Calculated properties

Crystal  Method  Remark  ε_∞  Total static dielectric constant
GeSiSe glass (atomic ratio Ge:Si:Se = 20:50:30)  r2SCAN+rVV10  a learned potential made the glass  11.8  13.8
In-Sn-Zn-O glass (cation ratio In:Sn:Zn = 34:34:32)  r2SCAN+rVV10  a learned potential made the glass  4.41  16.9
B–C–N glass (45 at.% B, 10 at.% C and 45 at.% N, ρ = 1.925 g/cm³)  r2SCAN+rVV10  a learned potential made the glass  3.95  5.80
amorphous Sb25Ge13Se37Te25  r2SCAN+rVV10  a learned potential made the glass  11.7  26.2
germanium silicon oxide glass (Si/(Ge+Si) = 0.42)  r2SCAN+rVV10  a learned potential made the glass  2.39  4.73
Ga–Ge–Te–Se glass (14 at.% Ga, 29 at.% Ge, 17 at.% Te and 40 at.% Se)  r2SCAN+rVV10  a learned potential made the glass  10.0  18.7
SnGeInZnOx glass (Sn:Ge:In:Zn = 62:16:11:11)  r2SCAN+rVV10  a learned potential made the glass  4.15  13.7
Al-Ba-Si-Sr-O-N glass (cation ratio Al:Ba:Si:Sr = 54:25:16:5, N/(N+O) = 0.12)  r2SCAN+rVV10  a learned potential made the glass  2.92  10.2
SiN glass (atomic ratio Si:N = 48:52, ρ = 2.982 g/cm³)  r2SCAN+rVV10  a learned potential made the glass  5.49  10.2
InSiGaSnOx glass (In:Si:Ga:Sn = 41:24:22:13)  r2SCAN+rVV10  a learned potential made the glass  3.58  12.0
Hf-Zr-O-N glass (cation ratio Hf:Zr = 65:35, N/(N+O) = 0.39)  r2SCAN+rVV10  a learned potential made the glass  5.83  26.0
amorphous Zr54Hf38Ba8 oxide  r2SCAN+rVV10  a learned potential made the glass  4.40  22.0